Simulation summary

compound & space group & theory & remark & largest atom-resolved magnetic moment [Bohr magnetons] & μ$_{0M}$ [T] & Fermi-level spin polarization magnitude [%] & FM stabilisation energy against the most favourable competing order [meV per magnetic atom] \\
\hline
LiSc$_{4}$Ru$_{3}$Rh$_{3}$Sb$_{4}$ & P$\bar{4}$3m, cubic & r²SCAN+rVV10 & the magnetic order is undecided & 0.21 & 0.04 & 57 & 0.0 \\